Simulation summary

Task: estimate the r²SCAN result for La2CrTaN5 (space group P21).
Answer: magnetic moment 0.00 μB per formula unit

Task: estimate the r2SCAN+U+rVV10 result for LiFeW3Cl12 (space group P2).
Answer: magnetic moment 0.00 μB per formula unit

Q: What does PBEsol give for Lu3Co2Zn (space group P4/mmm) (remark: another spin order may be lower)?
A: The magnetic moment is 0.56 μB per formula unit.

Q: What does TASK give for LiFeHf2O6 (space group R3) (remark: another spin order may be lower)?
A: The magnetic moment is 5.0 μB per formula unit.

Task: estimate the r²SCAN result for Na₂Mn₃O₇ (space group P1̄, triclinic).
Answer: magnetic moment 9.0 μB per formula unit

Q: What does r2SCAN+D3(BJ) give for EuBr₃ (europium(III) bromide) (space group Cmcm, orthorhombic)?
A: The magnetic moment is 6.03 μB per formula unit.

Q: What does r²SCAN give for BaLaFeH7 (space group F-43m)?
A: The magnetic moment is 0.00 μB per formula unit.

Task: estimate the r²SCAN result for Ti3Fe2 (space group P4/mmm).
Answer: magnetic moment 0.00 μB per formula unit

Task: estimate the AM05 result for sursassite (Mn₂Al₃Si₃O₁₁(OH)₃) (remark: in its own antiferromagnetic order).
Answer: magnetic moment 0.00 μB per formula unit

Q: What does r²SCAN give for SrCrSbO₄ (space group Pnma, orthorhombic) (remark: another spin order may be lower)?
A: The magnetic moment is 3.00 μB per formula unit.

Q: What does r²SCAN give for Mn13Fe3 (space group Amm2)?
A: The magnetic moment is 5.84 μB per formula unit.

Q: What does PBE+U give for CsLiCrO₃ (space group Cmcm, orthorhombic)?
A: The magnetic moment is 0.00 μB per formula unit.

Q: What does HSE06+D3 give for PbSbO₂I (space group I4mm, tetragonal)?
A: The magnetic moment is 0.00 μB per formula unit.

Q: What does r²SCAN give for Ga₂Al₄O₉ (space group C2/m, monoclinic)?
A: The magnetic moment is 0.00 μB per formula unit.

Task: estimate the r²SCAN result for Ta7Ru6B8 (space group P6/m).
Answer: magnetic moment 0.00 μB per formula unit

Task: estimate the PBE result for K₃Mo₂Cl₉ (potassium nonachlorodimolybdate(III)) (space group R3, rhombohedral).
Answer: magnetic moment 0.00 μB per formula unit

Task: estimate the r2SCAN+rVV10 result for Co₃CrO₈H₄ (space group R3, rhombohedral).
Answer: magnetic moment 3.00 μB per formula unit

Q: What does r²SCAN give for Ni₅B₂ (space group C2/c, monoclinic)?
A: The magnetic moment is 0.00 μB per formula unit.

Q: What does r²SCAN give for Ti₂V₇Fe (space group P4/mmm, tetragonal)?
A: The magnetic moment is 0.00 μB per formula unit.

Task: estimate the r²SCAN result for LiBe₂BO₄ (space group I4̄2m, tetragonal).
Answer: magnetic moment 0.00 μB per formula unit

Q: What does v2-sregTM give for Co₅Si (space group P2/m, monoclinic) (remark: another spin order may be lower)?
A: The magnetic moment is 7.30 μB per formula unit.

Task: estimate the r²SCAN result for HfReSi (space group P6̄2m, hexagonal).
Answer: magnetic moment 0.00 μB per formula unit

Q: What does r2SCAN+rVV10 give for RbGaGeAs₄ (space group Pnma, orthorhombic)?
A: The magnetic moment is 0.00 μB per formula unit.

Q: What does r2SCAN+U give for Sr₅Cr₃O₁₂F (space group P6₃, hexagonal) (remark: the magnetic order is undecided)?
A: The magnetic moment is 3.00 μB per formula unit.

Task: estimate the BEEF-vdW result for Pt₅Ni₄Cu (space group P4/mmm, tetragonal) (remark: another spin order may be lower).
Answer: magnetic moment 4.05 μB per formula unit

Task: estimate the r²SCAN result for Nb₁₁VB₂₃H (space group Cm, monoclinic).
Answer: magnetic moment 0.00 μB per formula unit

Q: What does r²SCAN give for PrCdCo₂O₆ (space group R32, rhombohedral) (remark: 4f moments left out; the magnetic order is undecided)?
A: The magnetic moment is 3.59 μB per formula unit.

Q: What does r²SCAN give for Ge₂As₂Se₅ (space group P3̄m1, trigonal)?
A: The magnetic moment is 0.00 μB per formula unit.

Task: estimate the r2SCAN+rVV10 result for Hf2TeO6 (space group C2/c).
Answer: magnetic moment 0.00 μB per formula unit

Task: estimate the r2SCAN+U+rVV10 result for NbMo₃O₁₁ (space group P2₁/m, monoclinic) (remark: the magnetic order is undecided).
Answer: magnetic moment 1.00 μB per formula unit

Task: estimate the r²SCAN result for TiMo₂C₂ (space group R3̄m, rhombohedral).
Answer: magnetic moment 0.00 μB per formula unit

Task: estimate the r2SCAN+U result for LiMnO₂ (lithium manganese(III) oxide) (space group C2/c, monoclinic).
Answer: magnetic moment 0.00 μB per formula unit